First-principles data

C4H12Cl4S2Zr (Cc) by r²SCAN+rVV10 shifted to the HSE06 gap → refractive index at 589 nm (at 53° from a) 1.75, refractive index at 589 nm (along b) 1.78, refractive index at 589 nm (at 36° from c) 1.82
Ra3Mn2O8 (R-3m) by r²SCAN+U shifted to the HSE06 gap → refractive index at 589 nm (across c) 2.05, refractive index at 589 nm (along c) 2.08